DFT results

Li2Sn3SiTe6 (C2/m, #12) by DFT (r2SCAN) -> conventional cell volume 663.6 Å³, number of formula units Z 2, volume per atom 27.65 Å³
La3BiO6 (R-3, #148) by SevenNet-l3i5 (machine-learned potential) -> conventional cell volume (hexagonal axes, 60 atoms) 1102 Å³